First-principles data

We ran r2SCAN + SOC on holes in PbTi3O7 [P21/m] and found that its Seebeck coefficient at 600 K (doping 1e+18 per cm³) is 705 μV/K, its Seebeck coefficient at 600 K (doping 1e+19 per cm³) is 507 μV/K, its Seebeck coefficient at 600 K (doping 1e+20 per cm³) is 309 μV/K and its Seebeck coefficient at 600 K (doping 1e+21 per cm³) is 115 μV/K.

When negative charge carriers (e⁻) in CdGaSbSe [R3m] is calculated with r2SCAN + SOC (remark: The undoped crystal's own electrons and holes change the coefficient by 10 μV/K or more up to 10¹⁸ per cm³ at 900 K, and the second set's often at heavier doping and lower temperature too. Those values hang on the gap, and on giving electrons and holes the same relaxation time. r2SCAN usually makes a gap too narrow. HSE06 gives these bands a gap of 0.74 eV), the Seebeck coefficient at 600 K (doping 1e+18 per cm³) is -244 μV/K and the Seebeck coefficient at 600 K (doping 1e+19 per cm³) is -103 μV/K.

We ran r2SCAN + SOC on hole carriers in BiTeSe [C2/m] (remark: The undoped crystal's own electrons and holes change the coefficient by 10 μV/K or more up to 10¹⁹ per cm³ at 600 K and up to 10²⁰ at 900 K, and the second set's often at heavier doping and lower temperature too. Those values hang on the gap, and on giving electrons and holes the same relaxation time. r2SCAN usually makes a gap too narrow. HSE06 gives these bands a gap of 0.33 eV) and found that its Seebeck coefficient at 600 K (doping 1e+18 per cm³) is 71 μV/K, its Seebeck coefficient at 600 K (doping 1e+19 per cm³) is 264 μV/K, its Seebeck coefficient at 600 K (doping 1e+20 per cm³) is 214 μV/K and its Seebeck coefficient at 600 K (doping 1e+21 per cm³) is 86 μV/K.

We ran r2SCAN + SOC on negative charge carriers (e⁻) in CaMg2Sb2 [P-3m1] (remark: The undoped crystal's own electrons and holes change the coefficient by 10 μV/K or more up to 10¹⁸ per cm³ at 900 K, and the second set's often at heavier doping and lower temperature too. Those values hang on the gap, and on giving electrons and holes the same relaxation time. r2SCAN usually makes a gap too narrow. HSE06 gives these bands a gap of 1.14 eV) and found that its Seebeck coefficient at 600 K (doping 1e+18 per cm³) is -603 μV/K, its Seebeck coefficient at 600 K (doping 1e+19 per cm³) is -406 μV/K, its Seebeck coefficient at 600 K (doping 1e+20 per cm³) is -216 μV/K and its Seebeck coefficient at 600 K (doping 1e+21 per cm³) is -69 μV/K.

When holes in Mg2ZnS3 [Cc] is calculated with r2SCAN + SOC, the Seebeck coefficient at 600 K (doping 1e+18 per cm³) is 752 μV/K, the Seebeck coefficient at 600 K (doping 1e+19 per cm³) is 554 μV/K, the Seebeck coefficient at 600 K (doping 1e+20 per cm³) is 357 μV/K and the Seebeck coefficient at 600 K (doping 1e+21 per cm³) is 170 μV/K.

We ran r2SCAN + SOC on negative charge carriers (e⁻) in C7H4N3OTl [P-1] and found that its Seebeck coefficient at 600 K (doping 1e+18 per cm³) is -670 μV/K, its Seebeck coefficient at 600 K (doping 1e+19 per cm³) is -471 μV/K, its Seebeck coefficient at 600 K (doping 1e+20 per cm³) is -274 μV/K and its Seebeck coefficient at 600 K (doping 1e+21 per cm³) is -81 μV/K.

When hole carriers in wurtzite BeSe is calculated with r2SCAN + SOC, the Seebeck coefficient at 600 K (doping 1e+18 per cm³) is 562 μV/K, the Seebeck coefficient at 600 K (doping 1e+19 per cm³) is 367 μV/K, the Seebeck coefficient at 600 K (doping 1e+20 per cm³) is 194 μV/K and the Seebeck coefficient at 600 K (doping 1e+21 per cm³) is 69 μV/K.

When hole carriers in ordered Mg2Ge0.5Si0.5 [P4/mmm] is calculated with HSE06 + SOC, the Seebeck coefficient at 600 K (doping 1e+18 per cm³) is 278 μV/K, the Seebeck coefficient at 600 K (doping 1e+19 per cm³) is 425 μV/K, the Seebeck coefficient at 600 K (doping 1e+20 per cm³) is 242 μV/K and the Seebeck coefficient at 600 K (doping 1e+21 per cm³) is 86 μV/K.

We ran HSE06 + SOC on hole carriers in LiMgVO4 [Cmcm] and found that its Seebeck coefficient at 600 K (doping 1e+18 per cm³) is 725 μV/K, its Seebeck coefficient at 600 K (doping 1e+19 per cm³) is 527 μV/K, its Seebeck coefficient at 600 K (doping 1e+20 per cm³) is 333 μV/K and its Seebeck coefficient at 600 K (doping 1e+21 per cm³) is 166 μV/K.

We ran r2SCAN + SOC on negative charge carriers (e⁻) in BaZnP2O7 [P-1] and found that its Seebeck coefficient at 600 K (doping 1e+18 per cm³) is -507 μV/K, its Seebeck coefficient at 600 K (doping 1e+19 per cm³) is -311 μV/K and its Seebeck coefficient at 600 K (doping 1e+20 per cm³) is -134 μV/K.

When hole carriers in CdGa4As4S [R3m] is calculated with r2SCAN + SOC (remark: The undoped crystal's own electrons and holes change the coefficient by 10 μV/K or more up to 10¹⁸ per cm³ at 900 K, and the second set's often at heavier doping and lower temperature too. Those values hang on the gap, and on giving electrons and holes the same relaxation time. r2SCAN usually makes a gap too narrow. HSE06 gives these bands a gap of 1.17 eV), the Seebeck coefficient at 600 K (doping 1e+18 per cm³) is 484 μV/K, the Seebeck coefficient at 600 K (doping 1e+19 per cm³) is 293 μV/K and the Seebeck coefficient at 600 K (doping 1e+20 per cm³) is 146 μV/K.

When hole carriers in AgP3Se6 [C2] is calculated with r2SCAN + SOC (remark: The undoped crystal's own electrons and holes change the coefficient by 10 μV/K or more up to 10¹⁸ per cm³ at 900 K, and the second set's often at heavier doping and lower temperature too. Those values hang on the gap, and on giving electrons and holes the same relaxation time. r2SCAN usually makes a gap too narrow. HSE06 gives these bands a gap of 1.38 eV), the Seebeck coefficient at 600 K (doping 1e+18 per cm³) is 574 μV/K, the Seebeck coefficient at 600 K (doping 1e+19 per cm³) is 378 μV/K, the Seebeck coefficient at 600 K (doping 1e+20 per cm³) is 199 μV/K and the Seebeck coefficient at 600 K (doping 1e+21 per cm³) is 87 μV/K.

We ran HSE06 + SOC on negative charge carriers (e⁻) in IrN2 [P21/c] and found that its Seebeck coefficient at 600 K (doping 1e+18 per cm³) is -747 μV/K, its Seebeck coefficient at 600 K (doping 1e+19 per cm³) is -549 μV/K, its Seebeck coefficient at 600 K (doping 1e+20 per cm³) is -352 μV/K and its Seebeck coefficient at 600 K (doping 1e+21 per cm³) is -169 μV/K.

When negative charge carriers (e⁻) in Zn2SnS4 [I-42m] is calculated with HSE06 + SOC, the Seebeck coefficient at 600 K (doping 1e+18 per cm³) is -424 μV/K, the Seebeck coefficient at 600 K (doping 1e+19 per cm³) is -233 μV/K and the Seebeck coefficient at 600 K (doping 1e+20 per cm³) is -86 μV/K.

We ran HSE06 + SOC on negative charge carriers (e⁻) in Mg6SeS5 [C2/m] and found that its Seebeck coefficient at 600 K (doping 1e+18 per cm³) is -539 μV/K, its Seebeck coefficient at 600 K (doping 1e+19 per cm³) is -342 μV/K, its Seebeck coefficient at 600 K (doping 1e+20 per cm³) is -159 μV/K and its Seebeck coefficient at 600 K (doping 1e+21 per cm³) is -48 μV/K.

We ran HSE06 + SOC on negative charge carriers (e⁻) in Sn(SeO3)2 [P21/c] and found that its Seebeck coefficient at 600 K (doping 1e+18 per cm³) is -646 μV/K, its Seebeck coefficient at 600 K (doping 1e+19 per cm³) is -448 μV/K, its Seebeck coefficient at 600 K (doping 1e+20 per cm³) is -255 μV/K and its Seebeck coefficient at 600 K (doping 1e+21 per cm³) is -87 μV/K.